Crystal; Space group; Theory; net moment m per formula unit [μB]
LiRhSnTi; F-43m; r2SCAN; 0.00
Ge3LuSc2; Cmcm; r2SCAN; 0.00